Calculated properties

Task: estimate the DFT-PBE result for AuCu5Sn2 [Amm2].
Answer: volume of the conventional unit cell (16 atoms) 254.0 Å³

Q: What does DFT-r2SCAN give for B11 ZrAg [P4/nmm]?
A: The volume of the conventional unit cell is 80.00 Å³ and the number of formula units Z is 2.

Q: What does PET-OMAD-S (machine-learned potential) give for AlGa5P4Sb2 [P3m1]?
A: The volume of the conventional unit cell (12 atoms) is 272.5 Å³.

Q: What does r2SCAN+rVV10 give for I6InLiNa2 [R3]?
A: The volume of the conventional unit cell (hexagonal axes) is 1067 Å³, the number of atoms in the cell is 30 and the volume per atom is 35.56 Å³.

Task: estimate the MACE-MPA-0 (machine-learned potential) result for Mg5O6Zn [P31m].
Answer: volume of the conventional unit cell (12 atoms) 145.8 Å³

Task: estimate the DFT-r2SCAN result for AlIn2NP2 [Imm2].
Answer: volume of the conventional unit cell 237.1 Å³ and number of formula units Z 2

Task: estimate the DFT-r2SCAN result for Li2RhScSi2 [P-1].
Answer: volume of the conventional unit cell 177.4 Å³ and number of atoms in the cell 12

Q: What does r2SCAN+rVV10 give for Br9Rb3W2 [R3m]?
A: The volume of the conventional unit cell (hexagonal axes) is 1288 Å³ and the number of formula units Z is 3.

Task: estimate the DFT-r2SCAN result for CsLaSeTe [R3m].
Answer: volume of the conventional unit cell (hexagonal axes, Z = 3) 480.0 Å³

Task: estimate the PET-OMat-S (machine-learned potential) result for NiPd [P-3m1].
Answer: volume of the conventional unit cell 79.30 Å³ and number of formula units Z 3

Q: What does DFT-PBE give for AlIn2N4Sc [I-42m]?
A: The volume of the conventional unit cell is 225.9 Å³ and the number of formula units Z is 2.

Task: estimate the DFT-r2SCAN result for Sc2AlHf2N3 [P63/mmc].
Answer: volume of the conventional unit cell 216.2 Å³ and number of atoms in the cell 16